Within r2SCAN+rVV10, CH₂BN (Pmm2) is found to have a unit cell volume of 76.00 Å³, a number of formula units Z of 2 and a volume per atom of 7.600 Å³. magnesium mercury telluride (MgHg₃Te₄) (P4̄3m) was studied in r2SCAN+rVV10, where its unit cell volume equals 275.3 Å³ and its number of atoms in the cell equals 8. Within r2SCAN meta-GGA, rubidium technetium fluoride (Rb₂TcF₆) (P3̄m1) is found to have a unit cell volume (9 atoms) of 145.2 Å³ and a volume per atom of 16.13 Å³. Within rev-vdW-DF2, niobium selenide (NbSe₂) (P6₃/mmc) is found to have a unit cell volume (6 atoms) of 145.6 Å³. Within SCAN+rVV10, Al₂InGaPSb₃ (Amm2) is found to have a unit cell volume of 447.0 Å³ and a number of atoms in the cell of 16. RbLiCdSe2 (I-4m2) was studied in DFT-LDA, where its unit cell volume equals 247.9 Å³, its number of atoms in the cell equals 10 and its volume per atom equals 24.79 Å³. Within SevenNet-l3i5+D3(BJ) (machine-learned potential), tantalum oxide (Ta₂O₅) (Pbam) is found to have a unit cell volume (14 atoms) of 238.4 Å³. Within PET-OMAD-S (machine-learned potential), MgAlGaS2Se2 (P1) is found to have a unit cell volume of 163.0 Å³ and a number of atoms in the cell of 7.